## Cs2RbWF6 (Fm-3m)
r2SCAN+U shifted to the HSE06 gap results
direct absorption onset at α = 10 μm⁻¹: 8.20 eV
α_dir(589 nm): 0.00 per μm
ideal PCE at 0.5 μm absorber thickness (direct transitions only): 0.0 %

## K2LiFeCl6 (Fm-3m)
r2SCAN+U shifted to the HSE06 gap results
direct absorption onset at α = 10 μm⁻¹: 3.40 eV
α_dir(589 nm): 0.00 per μm
ideal PCE at 0.5 μm absorber thickness (direct transitions only): 3.5 %

## K2NaVF6 (R-3m)
r2SCAN+U shifted to the HSE06 gap results
direct absorption onset at α = 10 μm⁻¹: 7.62 eV
α_dir(589 nm): 0.00 per μm
ideal PCE at 0.5 μm absorber thickness (direct transitions only): 0.2 %

## TlMgVO4 (F-43m)
r2SCAN shifted to the HSE06 gap + spin-orbit coupling results
direct absorption onset at α = 10 μm⁻¹: 5.08 eV
α_dir(589 nm): 0.00 per μm
ideal PCE at 0.5 μm absorber thickness (direct transitions only): 0.0 %

## FeScF6 (Fm-3m)
r2SCAN+U shifted to the HSE06 gap results
direct absorption onset at α = 10 μm⁻¹: 6.26 eV
α_dir(589 nm): 0.00 per μm
ideal PCE at 0.5 μm absorber thickness (direct transitions only): 0.0 %

## Cs2GeF6 (Fm-3m)
r2SCAN shifted to the HSE06 gap results
direct absorption onset at α = 10 μm⁻¹: 9.52 eV
α_dir(589 nm): 0.00 per μm
ideal PCE at 0.5 μm absorber thickness (direct transitions only): 0.0 %

## Tl2Ag(CO3)2 (C2/m)
r2SCAN shifted to the HSE06 gap results
direct absorption onset at α = 10 μm⁻¹: 1.77 eV
ideal PCE at 0.5 μm absorber thickness (direct transitions only): 26.8 %

## elpasolite Cs2NaLaBr6 (Fm-3m)
r2SCAN+rVV10 shifted to the HSE06 gap results
direct absorption onset at α = 10 μm⁻¹: 5.70 eV
α_dir(589 nm): 0.00 per μm
ideal PCE at 0.5 μm absorber thickness (direct transitions only): 0.0 %

## CsK2IrH6 (Fm-3m)
r2SCAN shifted to the HSE06 gap + spin-orbit coupling results
direct absorption onset at α = 10 μm⁻¹: 5.24 eV
α_dir(589 nm): 0.00 per μm
ideal PCE at 0.5 μm absorber thickness (direct transitions only): 0.0 %

## Tl2CaNiF6 (Fm-3m)
r2SCAN+U shifted to the HSE06 gap results
direct absorption onset at α = 10 μm⁻¹: 5.60 eV
α_dir(589 nm): 0.00 per μm
ideal PCE at 0.5 μm absorber thickness (direct transitions only): 0.0 %

## BaSrYNbO6 (F-43m)
r2SCAN shifted to the HSE06 gap results
direct absorption onset at α = 10 μm⁻¹: 5.01 eV
α_dir(589 nm): 0.00 per μm
ideal PCE at 0.5 μm absorber thickness (direct transitions only): 0.0 %

## Fr2LiTlF6 (Fm-3m)
r2SCAN shifted to the HSE06 gap results
direct absorption onset at α = 10 μm⁻¹: 5.70 eV
α_dir(589 nm): 0.00 per μm
ideal PCE at 0.5 μm absorber thickness (direct transitions only): 0.0 %

## Cs2GaVF6 (R-3m)
r2SCAN+U shifted to the HSE06 gap results
direct absorption onset at α = 10 μm⁻¹: 6.55 eV
α_dir(589 nm): 0.00 per μm
ideal PCE at 0.5 μm absorber thickness (direct transitions only): 0.1 %

## Fr2TlYbF6 (Fm-3m)
r2SCAN shifted to the HSE06 gap results
direct absorption onset at α = 10 μm⁻¹: 5.51 eV
α_dir(589 nm): 0.00 per μm
ideal PCE at 0.5 μm absorber thickness (direct transitions only): 0.0 %

## Y3ZrO6 (R-3)
r2SCAN shifted to the HSE06 gap results
direct absorption onset at α = 10 μm⁻¹: 1.10 eV
ideal PCE at 0.5 μm absorber thickness (direct transitions only): 7.5 %

## Mg2Hg2OF6 (Fd-3m)
r2SCAN shifted to the HSE06 gap results
direct absorption onset at α = 10 μm⁻¹: 4.63 eV
α_dir(589 nm): 0.00 per μm
ideal PCE at 0.5 μm absorber thickness (direct transitions only): 0.5 %